crystal, symmetry, functional, remark, result
GeSi₂O₆, No. 21, DFT (LDA), -, unit cell volume 253.4 Å³; number of atoms in the cell 18
Be₃HgBr₈, No. 9, DFT-r2SCAN, -, unit cell volume (Z = 4) 2809 Å³
Al₄Ni₂RhIr, No. 166, DFT-r2SCAN, -, "unit cell volume (hexagonal axes, 24 atoms) 304.5 Å³; volume per atom 12.69 Å³"
ZnRhZr₄, No. 123, DFT-r2SCAN, -, unit cell volume (Z = 1) 118.9 Å³
titanium aluminum carbide 312 MAX phase, -, DFT (LDA), -, unit cell volume 145.6 Å³; number of formula units Z 2
MnAsF₈, No. 44, r2SCAN+U+rVV10, -, unit cell volume (20 atoms) 241.4 Å³; volume per atom 12.07 Å³
LaYGa2, P4/mmm, DFT-HSE06, -, unit cell volume 98.93 Å³; number of formula units Z 1
HgRb₄Se₃, No. 9, r2SCAN+rVV10, -, unit cell volume 1180 Å³; number of atoms in the cell 32
SrY4Ge3Si2O17, P21/m, DFT-HSE06, -, unit cell volume (54 atoms) 745.7 Å³
Ag₁₀SbPS₈, No. 8, DFT-PBEsol, -, unit cell volume (Z = 2) 783.7 Å³
Ta₂CaSr₃O₉, No. 164, DFT-r2SCAN, -, unit cell volume 210.6 Å³; number of atoms in the cell 15
C₄H₅NO₄S, No. 2, PET-MAD-S 1.6+D3(BJ) (machine-learned potential), -, unit cell volume 297.4 Å³; number of formula units Z 2
ordered Al₀.₇₅Ga₀.₂₅P, No. 215, DFT-PBE, -, unit cell volume (8 atoms) 166.7 Å³
Ga₄Rh₃NiSr₂, No. 115, DFT-r2SCAN, -, unit cell volume (Z = 1) 186.3 Å³
RaLi₂SiS₄, No. 121, PET-MAD-S 1.6 (machine-learned potential), -, unit cell volume 374.1 Å³; number of formula units Z 2
Li₃Au, No. 221, DFT-PBEsol, doubtful, unit cell volume (Z = 1) 60.30 Å³; volume per atom 15.07 Å³
W₅Ti₃, No. 229, DFT (LDA), -, unit cell volume (Z = 2) 241.6 Å³
TiSnSr₂O₆, No. 87, MACE-MPA-0+D3(BJ) (machine-learned potential), -, unit cell volume (20 atoms) 253.2 Å³
Ta₅PbC₃Ge₃, No. 156, DFT-r2SCAN, -, unit cell volume 219.4 Å³; number of formula units Z 1
TaMoCoRh, Pmmm, DFT-r2SCAN, -, unit cell volume 56.72 Å³; number of formula units Z 1; volume per atom 14.18 Å³
Pb₂SnFeO₆, No. 146, DFT (LDA), doubtful: it relaxed to a cell whose proportions differ from the given one's by over 8%, "unit cell volume (hexagonal axes, Z = 3) 421.5 Å³; volume per atom 14.05 Å³"
SnNiMg₆, No. 101, DFT-r2SCAN, -, unit cell volume 666.6 Å³; number of atoms in the cell 32; volume per atom 20.83 Å³
Cd2Bi2S4IBr, Cm, DFT-r2SCAN, -, unit cell volume (20 atoms) 529.2 Å³
Bi₁₂Rh₃Cl₂, No. 70, r2SCAN+rVV10, -, unit cell volume (136 atoms) 3811 Å³
In₃CuZr₅, No. 189, DFT-PBEsol, -, unit cell volume (18 atoms) 373.7 Å³; volume per atom 20.76 Å³
PdAg₃F₈, No. 21, DFT-r2SCAN, -, unit cell volume 412.8 Å³; number of atoms in the cell 24
Ti2Ru3PtAl2, P4/mmm, DFT-HSE06, -, unit cell volume 111.6 Å³; number of formula units Z 1; volume per atom 13.95 Å³
Mg(IO₃)₂ (magnesium iodate), No. 4, DFT-r2SCAN, -, unit cell volume (18 atoms) 268.7 Å³
BiPbF₅, No. 1, DFT-r2SCAN, -, unit cell volume (7 atoms) 103.9 Å³
ordered MgPtSn₀.₅Si₀.₅, No. 122, DFT-r2SCAN, -, unit cell volume 456.0 Å³; number of atoms in the cell 24; volume per atom 19.00 Å³
L21 Zn₂AuAg, -, DFT-PBE, -, unit cell volume (Z = 4) 257.6 Å³
Ca3Ti2O7, Cmcm, DFT-r2SCAN, -, unit cell volume (48 atoms) 570.7 Å³